First-principles data

| Crystal | Symmetry | Theory | Result |
|---|---|---|---|
| ThSi2 | P6/mmm | PBE0 | unit-cell volume (3 atoms) 60.63 Å³; volume per atom 20.21 Å³ |
| orthorhombic WMoSi₄ | Cmmm | PET-MAD-S 1.6 (machine-learned potential) | unit cell volume 159.5 Å³; number of formula units Z 2 |